First-principles data

Q: What does r2SCAN+rVV10 with HSE06 band edges give for the cubic Mg<sub>2</sub>Sn (111)/cubic Ge (111) heterointerface?
A: The valence offset (film less substrate) is 0.0364 eV and the conduction offset (film less substrate) is -0.594 eV.

Task: estimate the DFT (r2SCAN) result for a (100)-oriented slab of V<sub>4</sub>Rh<sub>5</sub> (~8 Å thick ({110} of the parent cubic lattice), outermost Rh replaced by Ir).
Answer: work function 4.58 eV

Q: What does r2SCAN+rVV10 give for C₅H₈LiNO₄ (space group P1, triclinic)?
A: The energy above hull is 85 meV/atom, the cohesive energy is 4.69 eV/atom and the density is 1.66 g/cm³.

Task: estimate the r2SCAN+U result for huntite-type yttrium iron borate (space group R32).
Answer: bulk modulus 182 GPa

Q: What does DFT (r2SCAN) give for Pd<sub>2</sub>AgAu<sub>3</sub> (space group Fddd)?
A: The colour CIELAB (L*) is 79, the colour CIELAB (a*) is 1, the colour CIELAB (b*) is 4 and the colour CIELAB (C*) is 4.

Task: estimate the r2SCAN+rVV10 result for C<sub>16</sub>H<sub>10</sub>I<sub>2</sub>O<sub>2</sub> (space group C2/c).
Answer: electron density of states mass 2.4 m_e, effective density of conduction states at 300 K 9.3e+19 per cm³, distance to the next conduction band 0.03 eV, hole mass 12 m_e, hole density of states mass 11 m_e and effective density of valence states at 300 K 8.9e+20 per cm³

Task: estimate the DFT (r2SCAN) result for NaLiZnF<sub>4</sub> (space group Cmcm).
Answer: field gradient Vzz (Na) 0.36 ×10²¹ V/m², field gradient's asymmetry (Na) 0.18, quadrupole coupling size (Na) 0.900 MHz, highest NQR line (Na) 0.452 MHz, field gradient Vzz (Li) -0.085 ×10²¹ V/m² and field gradient's asymmetry (Li) 0.68

Q: What does DFT (r2SCAN) give for the (001) surface of RuSeTe (space group P213) (9.2 Å film)?
A: The surface ionization energy is 4.96 eV.